Calculated properties

tetragonal Ta₉VO₂₅ (tantalum vanadium oxide) (space group I4̄, tetragonal); r2SCAN meta-GGA; frequency of the strongest IR mode: 738 cm⁻¹; highest infrared intensity among the vibrational modes: 14901 km/mol; infrared intensity sum: 70114 km/mol; wavenumber of the highest-lying longitudinal polar phonon: 1023 cm⁻¹
monoclinic Na₃Cd₂NpS₆ (sodium cadmium neptunium sulfide) (space group C2/m, monoclinic); r2SCAN meta-GGA; net spin moment: 0.00 μB/atom
MgHgCd2S4 (space group I-42m); r2SCAN+rVV10; sulfur electric field gradient (V_zz): -4.05 ×10²¹ V/m²; η_Q(S): 0.95; modulus of the sulfur nuclear quadrupole coupling e²Qq/h: 6.80 MHz; highest pure quadrupole resonance frequency of sulfur: 3.87 MHz
TiCo2Al2 (space group I4/mmm), at 4 GPa; EAM (force field); lowest optical-branch frequency at the BZ center (negative for an imaginary mode): 116.5 cm⁻¹
cubic intermetallic VAu₃ (space group Pm3̄m, cubic), on the lattice of VRh3; PBEsol+SOC; computed bandgap: 0.00 eV
La2RuAg (space group P21/m); GGA-PBEsol; average DOS within approximately ±0.4 eV of the Fermi level: 0.626 states/eV per atom; isotropic shear modulus μ (Hill approximation): 16.73 GPa; Young's modulus (Voigt–Reuss–Hill average): 45.53 GPa; largest normal-mode wavenumber at the simulation cell's Brillouin-zone center: 148.5 cm⁻¹; Voigt-Reuss-Hill Poisson ratio ν_VRH: 0.361; polycrystalline P-wave velocity: 3.094 km/s
triclinic C₈H₁₁NO₇ (space group P1̄, triclinic); r2SCAN+rVV10; bulk elastic modulus: 25 GPa
tetragonal Cs₅AgI₄ (cesium silver iodide) (space group I4/mmm, tetragonal); r2SCAN meta-GGA; formation enthalpy: -1.48 eV/atom
Fe3CoSi4 (space group P3); r2SCAN meta-GGA; largest local moment: 1.78 Bohr magnetons; magnetic polarization J: 0.42 T; modulus of the electron spin polarization P(E_F): 50 %; E(lowest non-FM order) − E(FM): 12 meV per magnetic atom
delta′-Al₃Li (space group Pm3̄m, cubic); r2SCAN meta-GGA; shear modulus G: 50 GPa; Young's modulus of elasticity: 120 GPa
BaSr2AlO4F (space group I4/mcm); r2SCAN+U, at the ground state's structure; estimated energy of the trivalent cerium 5d state below the bottom of the conduction band: 1.50 eV
cubic MgTi₃N (magnesium titanium nitride) (space group Pm3̄m, cubic); r2SCAN meta-GGA; Raman scattering efficiency S of the strongest mode: 0 ×10⁻⁹ per cm per sr; total Raman scattering efficiency S: 0 ×10⁻⁹ per cm per sr
Y3Ag4InS8 (space group R-3m); r2SCAN+rVV10; bulk elastic modulus: 75 GPa
tetragonal AlAg₂AsSe₄ (space group I4̄, tetragonal); r2SCAN+rVV10; mean atomic volume: 25.9 Å^3/atom
CsPtIO6 (space group P312); r2SCAN meta-GGA; E_hull: 3 meV per atom; cohesive energy: 3.52 eV/atom; density: 5.71 g/cm^3; energy of formation including the spin-orbit interaction: -0.777 eV/atom
o-zirconium(IV) nitride; HSE06 hybrid DFT; computed min. direct gap: 2.02 eV; density: 6.38 g/cm^3; formation energy ΔE_cp relative to the most competing phases: -17 meV per atom; vs observed: Zr3N4 (cubic Th3P4 type, I-43d): band gap = 1.6 eV (direct; spectroscopy combined with theory, soft X-ray spectroscopy); Zr3N4 (phase not stated): density = 5.9 g/cm³
CaAgS2 (space group P4/mmm); r2SCAN meta-GGA; formation enthalpy: -1.17 eV/atom
monoclinic calcium metavanadate (space group C2/c, monoclinic); r2SCAN meta-GGA; Δa/a_0 in percent at a ΔV/V_0 of 1%: 0.18; relative change in lattice constant b (%) for a volume expansion of 1%: 0.52; percentage lattice strain Δc/c at 1% volume dilatation: 0.23
NiAs-type scandium monotelluride (space group P6₃/mmc, hexagonal); DFT-LDA; average DOS within approximately ±0.2 eV of the Fermi level: 0.783 states/eV per atom
CsSe2 (space group C2/c); r2SCAN+rVV10; electron occupation of the 5p subshell per cesium atom: 6.0; occupied Cs 5p band center relative to the Fermi level: -8.70 eV; electron occupation of the 4p subshell per selenium atom: 4.4; occupied Se 4p band center relative to the Fermi level: -2.79 eV
trigonal RbCaNpBr₆ (rubidium calcium neptunium bromide) (space group P3̄1c, trigonal); r2SCAN+U; absolute local spin moment on Np including SOC: 3.65 Bohr magnetons; total spin moment (SOC included): 3.88 μB per formula unit
tetragonal vanadium digermanide (space group I4/mcm, tetragonal); r2SCAN meta-GGA; net spin moment: 0.00 μB/atom
YAgS2, (001) film, about 12 Å thick (on the ordered crystal's own axes); HSE06 hybrid DFT; electron affinity (EA): 3.21 eV
trigonal intermetallic Ba₂SrIn₂ (space group P3̄m1, trigonal); r2SCAN meta-GGA; DOS(E_F): 0.27 per eV per atom
tetragonal intermetallic Sc₃NbCo₄ (space group I4/mmm, tetragonal); r2SCAN meta-GGA; niobium electric field gradient (V_zz): -0.42 ×10²¹ V/m²; η_Q(Nb): 0.00; modulus of the niobium nuclear quadrupole coupling e²Qq/h: 3.27 MHz; highest pure quadrupole resonance frequency of niobium: 0.545 MHz; cobalt electric field gradient (V_zz): 0.28 ×10²¹ V/m²; η_Q(Co): 0.84
monoclinic BiNb₃O₉ (bismuth niobium oxide) (space group P2₁, monoclinic), no spin; r2SCAN meta-GGA; computed bandgap: 3.00 eV
monoclinic Sr₉Cu₂Zn₄O₁₄ (strontium copper zinc oxide) (space group C2/m, monoclinic), Sr-on-Zn antisite defect, site 4i at 0.4 0 0.46; r2SCAN with HSE06 band edges; N_unpaired (q = +1): 1; N_unpaired (q = 0): 0.00
bixbyite indium sesquioxide, Zn substitutional on In, site 24d at 0.28 0 0.25; r2SCAN with HSE06 band edges; N_unpaired (q = +2): 1; N_unpaired (q = +1): 0.00; N_unpaired (q = 0): 1; N_unpaired (q = -1): 0.00
monoclinic Nb₂Se (niobium selenide) (space group C2/m, monoclinic); r2SCAN meta-GGA; second-order elastic constant C44: 62.0 GPa; second-order elastic constant C55: 46.2 GPa; second-order elastic constant C66: 66.4 GPa; second-order elastic constant C15: -3.7 GPa; second-order elastic constant C25: -3.1 GPa; second-order elastic constant C35: -8.0 GPa
PrNiP (space group P63/mmc); r2SCAN meta-GGA; electron occupation of the 5d subshell per praseodymium atom: 2.2; occupied Pr 5d band center relative to the Fermi level: -2.73 eV; electron occupation of the 3d subshell per nickel atom: 8.9; occupied Ni 3d band center relative to the Fermi level: -1.88 eV; electron occupation of the 3p subshell per phosphorus atom: 3.9; occupied P 3p band center relative to the Fermi level: -3.60 eV
monoclinic Pt₂Ni₂TiHf₂As₄ (space group Pm, monoclinic); r2SCAN meta-GGA; second-order elastic constant C46: -5.6 GPa
La3RhCu2In3 (space group P-62m); r2SCAN meta-GGA; Drude plasma frequency: 3.31 eV; √⟨v_F²⟩: 3.55 ×10⁵ m/s; resistivity–mean free path product (ρλ): 17.0 ×10⁻¹⁶ Ω m²; plasma frequency along the direction where it is lowest: 3.27 eV; maximum plasma frequency: 3.40 eV; resistivity–mean free path product along the best axis: 14.9 ×10⁻¹⁶ Ω m²